Calculated properties

Within PET-MAD-S 1.6+D3(BJ) (machine-learned potential), chalcopyrite CuGaS2 (I-42d) is found to have a unit cell volume of 293.2 Å³ and a number of formula units Z of 4.
Within HSEsol, RaAg2S2 (I4/mmm, tetragonal) is found to have a unit cell volume (10 atoms) of 226.2 Å³ and a volume per atom of 22.62 Å³.
Within PET-OMat-S (machine-learned potential), FeCo8 (I4/mmm, tetragonal) is found to have a unit cell volume (Z = 2) of 197.5 Å³ and a volume per atom of 10.97 Å³.
Zr2Pt2GeSi (R3m) was studied in PBE0, where its unit cell volume (hexagonal axes) equals 343.7 Å³ and its number of formula units Z equals 3.
Cu3NbSe2S2 (Cmm2, orthorhombic) was studied in MACE-MPA-0 (machine-learned potential), where its unit cell volume equals 359.1 Å³, its number of formula units Z equals 2 and its volume per atom equals 22.45 Å³.
Within PET-MAD-S 1.6 (machine-learned potential), BaIr2Sn2 (I4/mmm) is found to have a unit cell volume (10 atoms) of 240.0 Å³.
Cs3RbLi3Te3 (P4/nmm, tetragonal) was studied in r2SCAN+rVV10, where its unit cell volume (Z = 2) equals 792.6 Å³ and its volume per atom equals 39.63 Å³.
Within optPBE-vdW, U2Nb (I4/mmm) is found to have a unit cell volume of 121.8 Å³ and a number of atoms in the cell of 6.
Within HSE06, monoclinic lanthanum tantalate (P21/c, monoclinic) is found to have a unit cell volume (Z = 4) of 327.1 Å³.
LiF (lithium fluoride) was studied in PBEsol, where its unit cell volume (8 atoms) equals 64.67 Å³ and its volume per atom equals 8.084 Å³.
CaPdGa2Pb (I4mm) was studied in HSE03, where its unit cell volume (Z = 2) equals 221.9 Å³.
Al4NPAs2 (Pmm2, orthorhombic) was studied in PBE+D3(BJ), where its unit cell volume equals 159.4 Å³, its number of formula units Z equals 1 and its volume per atom equals 19.93 Å³.
Zr12Cu3Ni (I4/mmm, tetragonal) was studied in r2SCAN, where its unit cell volume equals 642.8 Å³, its number of atoms in the cell equals 32 and its volume per atom equals 20.09 Å³.
Within rVV10, GaSe (gallium selenide) (C2/m, monoclinic) is found to have a unit cell volume (24 atoms) of 613.4 Å³.
Within SevenNet-l3i5 (machine-learned potential), Ta3Nb2Rh (P4/mmm) is found to have a unit cell volume of 105.6 Å³ and a number of atoms in the cell of 6.
Within r2SCAN, Cs2NbSbO6 (P21/m, monoclinic) is found to have a unit cell volume (20 atoms) of 405.2 Å³.
Within r2SCAN+U, Rb2CuOsO6 (I4/mmm, tetragonal) is found to have a unit cell volume (20 atoms) of 278.8 Å³ and a volume per atom of 13.94 Å³.
Within optB86b-vdW, Re3B (Cmcm, orthorhombic) is found to have a unit cell volume (16 atoms) of 198.4 Å³.
Ba2LaFeO6 (Fm-3m, cubic) was studied in PBEsol (remark: not the ground state), where its unit cell volume (40 atoms) equals 577.4 Å³.
Zn2Ni11O13 (Immm, orthorhombic) was studied in r2SCAN+U, where its unit cell volume equals 480.5 Å³ and its number of atoms in the cell equals 52.
Within SevenNet-l3i5 (machine-learned potential), Hg3Te2S (P-3m1, trigonal) is found to have a unit cell volume (6 atoms) of 158.7 Å³.
GaAl2Sb3 (C222) was studied in PET-OMAD-S (machine-learned potential), where its unit cell volume equals 694.4 Å³, its number of atoms in the cell equals 24 and its volume per atom equals 28.93 Å³.
Within MS-PBEl, Be4Si4SbNAs6 (P1, triclinic) is found to have a unit cell volume (16 atoms) of 291.6 Å³.
Sc4SnC2Sb (P-6m2, hexagonal) was studied in BEEF-vdW, where its unit cell volume (8 atoms) equals 146.7 Å³.